DFT results

Task: estimate the DFT (LDA) result for Al5InP4As2 in No. 156.
Answer: cell volume V 258.4 Å³ and number of atoms in the cell 12